First-principles data

We ran r2SCAN+SOC on conduction-band electrons in BaSrAg2P2 (space group P-3m1, trigonal) (remark: The undoped crystal's own electrons and holes change the coefficient by 10 μV/K or more up to 10¹⁹ per cm³ at 600 K and up to 10²⁰ at 900 K, and the second set's often at heavier doping and lower temperature too. Those values, of which some even have their sign reversed, hang on the gap, and on giving electrons and holes the same relaxation time. r2SCAN usually makes a gap too narrow. HSE06 gives these bands a gap of 0.72 eV) and found that its S at carrier concentration 1e+18 cm⁻³ and T = 300 K is -630 uV/K, its S at carrier concentration 1e+19 cm⁻³ and T = 300 K is -433 uV/K, its S at carrier concentration 1e+20 cm⁻³ and T = 300 K is -235 uV/K and its S at carrier concentration 1e+21 cm⁻³ and T = 300 K is -59 uV/K.

We ran r2SCAN on Sr7TiN6 (space group Pbcn, orthorhombic) and found that its heat of formation is -0.98 eV atom⁻¹.

When C14H8N6O4Pb (space group P2_12_12, orthorhombic) is calculated with r2SCAN+rVV10, the C11 is 52.5 GPa, the C12 is 42.5 GPa, the C13 is 18.0 GPa, the C22 is 93.3 GPa, the C23 is 20.6 GPa and the C33 is 25.9 GPa.

We ran r2SCAN on CsNaYCl5 (space group C2/c, monoclinic) and found that its r2SCAN band gap without spin-orbit coupling is 5.30 eV.

We ran r2SCAN on CaPt2Cu3 (space group P6/mmm, hexagonal) and found that its EFG tensor eigenvalue V_zz for Ca is 5.34 ×10²¹ V/m², its calcium electric field gradient (EFG) asymmetry parameter is 0.00, its magnitude of C_Q(Ca) is 5.27 MHz, its highest-frequency Ca NQR line is 1.13 MHz, its EFG tensor eigenvalue V_zz for Cu is 4.94 ×10²¹ V/m² and its copper electric field gradient (EFG) asymmetry parameter is 0.10.

We ran r2SCAN on Sr2Ag6Sn (space group P-3m1) and found that its absorptive part of the interband relative permittivity at 3 eV is 5.7 and its absorptive part of the interband relative permittivity at 5 eV is 3.6.

When tantalum monoboride (space group Cmcm, orthorhombic) (+1% (001) biaxial strain, out-of-plane dimension fixed) is calculated with SOGGA, the DOS near E_F (about ±0.2 eV) is 0.213 states/eV per atom, the mean magnitude of the group velocity on the Fermi surface is 6.644 10⁵ m/s, the strain energy is 4.893 meV/atom and the mean in-plane stress σ_∥ (positive = tensile) is 7.089 GPa.

When KMnPuBr6 (space group P-31c, trigonal) is calculated with r2SCAN+U, the mean Bader basin volume V_Bader of K is 23.2 Å³, the mean Bader basin volume V_Bader of Mn is 12.5 Å³, the mean Bader basin volume V_Bader of Pu is 21.6 Å³ and the mean Bader basin volume V_Bader of Br is 42.4 Å³.

We ran r2SCAN+rVV10 on a (100)-oriented L10 PdAg surface (space group P4/mmm, tetragonal) and found that its surface energy γ is 1.73 J m-2.

When La3Pd3Sb4 (space group I-43d, cubic) is calculated with r2SCAN+rVV10, the K_0 is 79 GPa.

We ran r2SCAN on V6W3Ru (space group P2_1/m, monoclinic) and found that its ρλ figure of merit along the worst transport axis is 11.0 ×10⁻¹⁶ Ω m².

We ran r2SCAN on Cd3Pt6CoNi2 (space group C2/m, monoclinic) (remark: without LO-TO splitting) and found that its highest-frequency Γ mode without LO–TO splitting is 226 cm⁻¹.

When CaMgPt2 (space group Pmmm) is calculated with r2SCAN, the EFG tensor eigenvalue V_zz for Ca is 3.64 ×10²¹ V/m², the calcium electric field gradient (EFG) asymmetry parameter is 0.32, the magnitude of C_Q(Ca) is 3.59 MHz, the highest-frequency Ca NQR line is 0.761 MHz, the EFG tensor eigenvalue V_zz for Mg is -0.48 ×10²¹ V/m² and the magnesium electric field gradient (EFG) asymmetry parameter is 0.98.

We ran r2SCAN on Ti8Bi2Te (space group C2/m, monoclinic) and found that its electronic DOS at the Fermi energy is 0.62 per eV per atom.

When C5H6MnN2O6 (space group P2_1/c, monoclinic) is calculated with r2SCAN+U+rVV10, the heat of formation is -0.84 eV atom⁻¹.

We ran r2SCAN on Pr5Ge3C (space group P6_3/mcm, hexagonal) and found that its volume is 26.3 Å³ per atom.

We ran r2SCAN shifted to the HSE06 gap on CuMg2O3 (space group C2/m) and found that its static refractive index n(0) is 1.99, its high-frequency dielectric constant ε_∞ is 3.97, its n(589 nm) is 2.08, its long-wavelength refractive-index anisotropy is 0.524, its Δn at 589 nm is 0.677 and its Abbe number is 13.

When holes in DyAlO3 (space group Pnma) is calculated with HSE06, the S at carrier concentration 1e+18 cm⁻³ and T = 900 K is 849 uV/K, the S at carrier concentration 1e+19 cm⁻³ and T = 900 K is 651 uV/K, the S at carrier concentration 1e+20 cm⁻³ and T = 900 K is 453 uV/K and the S at carrier concentration 1e+21 cm⁻³ and T = 900 K is 259 uV/K.

We ran r2SCAN on Ti2MnB2 (space group P4/mbm, tetragonal) and found that its K_0 is 239 GPa.

When ZrHfPt (space group P4/nmm, tetragonal) is calculated with PBEsol, the elastic stiffness c33 is 181.8 GPa, the elastic stiffness c44 is 82.33 GPa, the ν (Hill average) is 0.321, the longitudinal wave velocity of the polycrystalline aggregate is 4.239 km s⁻¹, the v_t (polycrystal) is 2.179 km s⁻¹ and the Debye temperature from elastic wave velocities is 271.8 K.

When C13H12BF2N3 (space group P-1, triclinic) is calculated with r2SCAN+SOC, the valence-band spin splitting is 0.00 meV, the coefficient α of the SOC-induced valence-band spin splitting is 0.00 eV Å, the spin splitting of the conduction band is 0.00 meV and the coefficient α of the linear-in-k spin splitting in the conduction band is 0.00 eV Å.

We ran r2SCAN on Ba2Ir2Sn2N (space group C2/m) and found that its Ba 5d contribution to N(E_F) in states per eV per Ba atom is 0.46, its Ir 5d contribution to N(E_F) in states per eV per Ir atom is 0.59, its Sn 5s contribution to N(E_F) in states per eV per Sn atom is 0.029, its Sn 5p contribution to N(E_F) in states per eV per Sn atom is 0.48 and its N 2p contribution to N(E_F) in states per eV per N atom is 0.32.

When L12 NbRh3 (111) on rhombohedral MgPSe3 (0001) is calculated with r2SCAN+rVV10 (remark: this method failed a lab check: work of separation), the work of interfacial separation is 1.82 J m-2.

We ran r2SCAN on Sc2MgTiN (space group P4/mmm, tetragonal) and found that its unscreened Drude plasma energy is 3.01 eV, its unscreened plasma energy (minimum over polarisation directions) is 2.91 eV, its position of the lowest plasmon resonance is 13.45 eV, its solar absorptivity of the opaque material is 51 %, its visible light transmission (VLT) through a 10 nm film is 28 % and its width of the hyperbolic frequency range is 0.00 eV.

We ran HSE06+SOC on Bi3InSe6 (space group R3m) and found that its undoped conductivity σ divided by scattering time τ at room temperature is 0.0027 ×10¹⁸ per Ω m s, its undoped conductivity σ divided by scattering time τ at 600 K is 0.12 ×10¹⁸ per Ω m s and its undoped conductivity σ divided by scattering time τ at 900 K is 0.54 ×10¹⁸ per Ω m s.

We ran r2SCAN+rVV10 on Tl2BiTe3 (space group Immm, orthorhombic) and found that its net magnetic moment μ is 0.00 Bohr magnetons per atom.

When Sr2NiRuIn4 (space group Amm2, orthorhombic) is calculated with r2SCAN, the C11 is 101 GPa, the C12 is 61.0 GPa, the C13 is 30.5 GPa, the C22 is 93.8 GPa, the C23 is 33.9 GPa and the C33 is 56.9 GPa.

We ran r2SCAN+rVV10 on CsK2TlI4 (space group P2/m) and found that its d_NN(K–I) is 3.45 Å, its d_NN(Tl–I) is 3.58 Å and its d_NN(Cs–I) is 3.71 Å.

When thortveitite-type scandium disilicate is calculated with GW (G0W0@r2SCAN), the calculated VBM–CBM gap is 7.79 eV.

When conduction-band electrons in cubic spinel zinc gallate is calculated with r2SCAN+SOC, the S at carrier concentration 1e+18 cm⁻³ and T = 900 K is -468 uV/K, the S at carrier concentration 1e+19 cm⁻³ and T = 900 K is -273 uV/K and the S at carrier concentration 1e+20 cm⁻³ and T = 900 K is -108 uV/K.

When MgZn2Se2Te (space group Imm2) is calculated with r2SCAN, the heat of formation is -0.90 eV atom⁻¹.

When ScMnCo4 (space group F-43m, cubic) (in the unit cell of YMnCo4) is calculated with LDA+U+SOC, the DOS near E_F (about ±0.2 eV) is 1.302 states/eV per atom, the largest local spin magnetic moment μ_spin is 3.442 μB and the maximum absolute local orbital moment is 0.091 μB.